DFT results

Task: estimate the r2SCAN+U+rVV10 result for KCaCrBr6 (space group P-31c).
Answer: unit cell volume (Z = 2) 581.9 Å³

Q: What does r²SCAN give for trigonal Ca4As2O9 (space group P-3c1)?
A: The unit-cell volume is 374.4 Å³ and the number of formula units Z is 2.